According to HSE, LaLuO2Te (I4mm) has a volume of the conventional unit cell (10 atoms) of 202.3 Å³ and a volume per atom of 20.23 Å³.
At the r²SCAN level, CaGeN (P4/nmm) shows a volume of the unit cell (Z = 2) of 95.15 Å³ and a volume per atom of 15.86 Å³.
According to r²SCAN, ThMgIr4 (F-43m) has a conventional cell volume of 426.7 Å³, a number of atoms in the cell of 24 and a volume per atom of 17.78 Å³.
According to r²SCAN, Sr3Cu2Al9 (Immm) has a conventional cell volume of 581.8 Å³ and a number of formula units Z of 2.
At the r²SCAN level, Sn3CdO4 (R-3m) shows a unit cell volume (hexagonal axes) of 747.6 Å³ and a number of atoms in the cell of 48.
At the r²SCAN level, CsGdZnO3 (Cmcm) shows a unit cell volume (Z = 4) of 445.7 Å³.
At the PBE+D3(BJ) level, vanadium diselenide (P-3m1) (remark: not the ground state) shows a unit cell volume (3 atoms) of 56.40 Å³ and a volume per atom of 18.80 Å³.
According to PET-OMat-S (machine-learned potential), MgAl (R-3m) has a unit cell volume (hexagonal axes) of 116.7 Å³ and a number of atoms in the cell of 6.